Simulation summary

V3IrPt2 in C2/m was studied in DFT-HSE06, where its lowest optical-branch frequency at the BZ center (negative for an imaginary mode) equals 80.75 cm^-1. AlCrMoO6 in P42nm (at 600 K) was studied in r²SCAN+U, where its κL ∥ a (within one 100 nm grain) equals 5.8 W/(m·K), its κL along b in a single 100 nm grain equals 5.8 W/(m·K) and its single-grain lattice thermal conductivity κl (c axis, 100 nm grain) equals 5.6 W/(m·K). YMgGa3 in Cmcm was studied in DFT-r2SCAN, where its Y 4d contribution to N(EF) in states per eV per Y atom equals 0.75, its Ga 4s contribution to N(EF) in states per eV per Ga atom equals 0.029 and its Ga 4p contribution to N(EF) in states per eV per Ga atom equals 0.30. Within DFT-r2SCAN, RuPSe in P2_1/c (at 6 GPa) is found to have a lowest optical-branch frequency at the BZ center (negative for an imaginary mode) of 140.1 cm^-1. Within DFT-r2SCAN, PtGaO4 in I41md is found to have a shear modulus of 91.5 GPa, an E of 243 GPa, a ν of 0.33, a volumetric mass density of 8.74 g/cc, a K of 231 GPa and a Ranganathan–Ostoja-Starzewski anisotropy index of 2.5. NiAs-type ScTe in P63/mmc was studied in r²SCAN+rVV10, where its rms vibrational amplitude of scandium in the c direction at 298 K equals 0.086 Å, its √⟨u_⊥c²⟩ of Sc at 298 K equals 0.104 Å, its rms vibrational amplitude of tellurium in the c direction at 298 K equals 0.088 Å and its √⟨u_⊥c²⟩ of Te at 298 K equals 0.085 Å. Within DFT-r2SCAN, BaGd2Si3O10 in P2_1/m is found to have a calculated logarithmic volume derivative of the minimum direct bandgap of -3.54 eV, a d ln M/d ln V of 0.01 and a K of 89.6 GPa. Within DFT-r2SCAN, Rh2AuGe4 in R-3m is found to have a Ge 4p PDOS per atom integrated over occupied states of 2.6 and a centroid of the occupied Ge 4p PDOS (EF = 0) of -3.85 eV.